Ir$_2$NiYSi$_2$ (#74) was studied in DFT-r2SCAN, where its orbital-resolved DOS at E$_F$ for Y 4d (eV⁻¹ per Y atom) equals 0.27, its orbital-resolved DOS at E$_F$ for Ni 3d (eV⁻¹ per Ni atom) equals 0.52, its orbital-resolved DOS at E$_F$ for Ir 5d (eV⁻¹ per Ir atom) equals 0.27 and its orbital-resolved DOS at E$_F$ for Si 3p (eV⁻¹ per Si atom) equals 0.15.
CuNi$_2$La (#166) was studied in DFT-r2SCAN, where its orbital-resolved DOS at E$_F$ for La 5d (eV⁻¹ per La atom) equals 0.65, its orbital-resolved DOS at E$_F$ for La 4f (eV⁻¹ per La atom) equals 0.078, its orbital-resolved DOS at E$_F$ for Ni 3d (eV⁻¹ per Ni atom) equals 0.48 and its orbital-resolved DOS at E$_F$ for Cu 3d (eV⁻¹ per Cu atom) equals 0.13.
Within DFT-r2SCAN, TaTi$_2$ZrN$_4$ (#10) is found to have an orbital-resolved DOS at E$_F$ for Zr 4d (eV⁻¹ per Zr atom) of 0.39, an orbital-resolved DOS at E$_F$ for Ti 3d (eV⁻¹ per Ti atom) of 0.86, an orbital-resolved DOS at E$_F$ for Ta 5d (eV⁻¹ per Ta atom) of 0.60 and an orbital-resolved DOS at E$_F$ for N 2p (eV⁻¹ per N atom) of 0.12.
Within DFT-r2SCAN, SnYLa (#139) is found to have an orbital-resolved DOS at E$_F$ for La 5d (eV⁻¹ per La atom) of 0.56, an orbital-resolved DOS at E$_F$ for La 4f (eV⁻¹ per La atom) of 0.052, an orbital-resolved DOS at E$_F$ for Y 4d (eV⁻¹ per Y atom) of 0.78, an orbital-resolved DOS at E$_F$ for Sn 5s (eV⁻¹ per Sn atom) of 0.005 and an orbital-resolved DOS at E$_F$ for Sn 5p (eV⁻¹ per Sn atom) of 0.12.
NiSc$_3$Si$_3$ (#12) was studied in DFT-r2SCAN, where its orbital-resolved DOS at E$_F$ for Sc 3d (eV⁻¹ per Sc atom) equals 0.66, its orbital-resolved DOS at E$_F$ for Ni 3d (eV⁻¹ per Ni atom) equals 0.44 and its orbital-resolved DOS at E$_F$ for Si 3p (eV⁻¹ per Si atom) equals 0.20.
Within r2SCAN+rVV10, Au3Sb2Te2 (P-1) is found to have an orbital-resolved DOS at E$_F$ for Au 5d (eV⁻¹ per Au atom) of 0.074, an orbital-resolved DOS at E$_F$ for Sb 5s (eV⁻¹ per Sb atom) of 0.046, an orbital-resolved DOS at E$_F$ for Sb 5p (eV⁻¹ per Sb atom) of 0.36, an orbital-resolved DOS at E$_F$ for Te 5s (eV⁻¹ per Te atom) of 0.025 and an orbital-resolved DOS at E$_F$ for Te 5p (eV⁻¹ per Te atom) of 0.39.
Ga$_2$ZnAu$_2$La (#164) was studied in DFT-r2SCAN, where its orbital-resolved DOS at E$_F$ for La 5d (eV⁻¹ per La atom) equals 1.06, its orbital-resolved DOS at E$_F$ for La 4f (eV⁻¹ per La atom) equals 0.090, its orbital-resolved DOS at E$_F$ for Au 5d (eV⁻¹ per Au atom) equals 0.11, its orbital-resolved DOS at E$_F$ for Zn 3d (eV⁻¹ per Zn atom) equals 0.009, its orbital-resolved DOS at E$_F$ for Ga 4s (eV⁻¹ per Ga atom) equals 0.029 and its orbital-resolved DOS at E$_F$ for Ga 4p (eV⁻¹ per Ga atom) equals 0.46.
Mo$_6$V$_2$Ti (#12) was studied in DFT-r2SCAN, where its orbital-resolved DOS at E$_F$ for Ti 3d (eV⁻¹ per Ti atom) equals 0.67, its orbital-resolved DOS at E$_F$ for V 3d (eV⁻¹ per V atom) equals 0.93 and its orbital-resolved DOS at E$_F$ for Mo 4d (eV⁻¹ per Mo atom) equals 0.35.
Sc$_5$CaS$_6$ (#12) was studied in DFT-r2SCAN, where its orbital-resolved DOS at E$_F$ for Ca 3d (eV⁻¹ per Ca atom) equals 0.23, its orbital-resolved DOS at E$_F$ for Sc 3d (eV⁻¹ per Sc atom) equals 0.88 and its orbital-resolved DOS at E$_F$ for S 3p (eV⁻¹ per S atom) equals 0.058.
Within DFT-r2SCAN, FeNbZr (#38) is found to have an orbital-resolved DOS at E$_F$ for Zr 4d (eV⁻¹ per Zr atom) of 0.73, an orbital-resolved DOS at E$_F$ for Nb 4d (eV⁻¹ per Nb atom) of 0.76 and an orbital-resolved DOS at E$_F$ for Fe 3d (eV⁻¹ per Fe atom) of 0.64.
Sn$_6$AuSe$_3$S$_2$ (#12) was studied in r2SCAN+rVV10, where its orbital-resolved DOS at E$_F$ for Au 5d (eV⁻¹ per Au atom) equals 0.032, its orbital-resolved DOS at E$_F$ for Sn 5s (eV⁻¹ per Sn atom) equals 0.055, its orbital-resolved DOS at E$_F$ for Sn 5p (eV⁻¹ per Sn atom) equals 0.35, its orbital-resolved DOS at E$_F$ for Se 4p (eV⁻¹ per Se atom) equals 0.14 and its orbital-resolved DOS at E$_F$ for S 3p (eV⁻¹ per S atom) equals 0.11.
Pd$_2$NiMg (#123) was studied in DFT-r2SCAN, where its orbital-resolved DOS at E$_F$ for Ni 3d (eV⁻¹ per Ni atom) equals 1.00 and its orbital-resolved DOS at E$_F$ for Pd 4d (eV⁻¹ per Pd atom) equals 0.16.
Ga$_2$RhLa$_2$ (#12) was studied in DFT-r2SCAN, where its orbital-resolved DOS at E$_F$ for La 5d (eV⁻¹ per La atom) equals 0.94, its orbital-resolved DOS at E$_F$ for La 4f (eV⁻¹ per La atom) equals 0.12, its orbital-resolved DOS at E$_F$ for Rh 4d (eV⁻¹ per Rh atom) equals 0.48, its orbital-resolved DOS at E$_F$ for Ga 4s (eV⁻¹ per Ga atom) equals 0.038 and its orbital-resolved DOS at E$_F$ for Ga 4p (eV⁻¹ per Ga atom) equals 0.50.
CoNi14Ga (Amm2) was studied in DFT-r2SCAN, where its orbital-resolved DOS at E$_F$ for Co 3d (eV⁻¹ per Co atom) equals 1.20, its orbital-resolved DOS at E$_F$ for Ni 3d (eV⁻¹ per Ni atom) equals 1.07, its orbital-resolved DOS at E$_F$ for Ga 4s (eV⁻¹ per Ga atom) equals 0.10 and its orbital-resolved DOS at E$_F$ for Ga 4p (eV⁻¹ per Ga atom) equals 0.21.
Within DFT-r2SCAN, Pd4Cu4Au3 (Immm) is found to have an orbital-resolved DOS at E$_F$ for Pd 4d (eV⁻¹ per Pd atom) of 0.26, an orbital-resolved DOS at E$_F$ for Cu 3d (eV⁻¹ per Cu atom) of 0.11 and an orbital-resolved DOS at E$_F$ for Au 5d (eV⁻¹ per Au atom) of 0.090.
SnIrY (#62) was studied in DFT-r2SCAN, where its orbital-resolved DOS at E$_F$ for Y 4d (eV⁻¹ per Y atom) equals 0.45, its orbital-resolved DOS at E$_F$ for Ir 5d (eV⁻¹ per Ir atom) equals 0.39, its orbital-resolved DOS at E$_F$ for Sn 5s (eV⁻¹ per Sn atom) equals 0.033 and its orbital-resolved DOS at E$_F$ for Sn 5p (eV⁻¹ per Sn atom) equals 0.39.